| crystal | space group | theory | magnetic moment [μB per formula unit] |
|---|---|---|---|
| GeMn$_{2}$Pd$_{5}$ | P4/mmm | PBE | 0.15 |
| Bi$_{2}$KNa$_{5}$ | P4/mmm | r2SCAN+rVV10 | 0.00 |